DFT-PBEsol run on ordered In0.25Ga0.75P0.5Sb0.5 (space group Amm2, No. 38), at the lattice parameters of InGa3P2As2 finished: lowest zone-center optical phonon frequency (negative if imaginary) = 17.91 cm-1
DFT-PBEsol run on Y2PdNiAl4 (space group Amm2) finished: lowest zone-center optical phonon frequency (negative if imaginary) = 116.4 cm-1, e-ph coupling constant = 0.301, conduction-electron mean free path at 300 K = 7.274 nm
PET-OMat-S+D3(BJ) (machine-learned potential) run on Mg1 Te1 (space group R-3m, No. 166), +2% uniaxial deformation along [11-20], cell otherwise fixed finished: lowest zone-center optical phonon frequency (negative if imaginary) = 60.97 cm-1
PET-OMat-S (machine-learned potential) run on V2Fe (space group P-3m1) finished: lowest zone-center optical phonon frequency (negative if imaginary) = 228.3 cm-1